When aluminium monoxycarbide (R-3m) is calculated with HSE06, on the structure from r2SCAN, the optical dielectric constant ε∞ calculated with HSE06 is 5.32.

When Rb2WMo2O10 (P212121) is calculated with HSE06, on the structure from r2SCAN, the optical dielectric constant ε∞ calculated with HSE06 is 3.21.